crystal  symmetry  theory  result
BaGa₂AlSi  Imm2, #44  DFT (r2SCAN)  shear modulus 40.5 GPa; Young's modulus 98.7 GPa; Poisson ratio 0.22; density 5.01 g/cm³; hydrostatic bulk modulus 58.8 GPa; universal anisotropy index 0.61
La2TaNbS8  C2  evGW0@r2SCAN  theoretical band gap 1.49 eV
TmAu₄  I4/m, #87  DFT (r2SCAN)  plasma frequency 5.13 eV; rms Fermi velocity 8.21 ×10⁵ m/s; resistivity times mean free path 16.6 ×10⁻¹⁶ Ω m²; lowest plasma frequency 5.10 eV; highest plasma frequency 5.14 eV; resistivity times mean free path along best axis 15.9 ×10⁻¹⁶ Ω m²
Ca₂CrSbO₆  P2₁/m, #11  r2SCAN+U  shear modulus 97.5 GPa; Young's modulus 246 GPa; Poisson ratio 0.26; density 5.05 g/cm³; hydrostatic bulk modulus 172 GPa; universal anisotropy index 0.08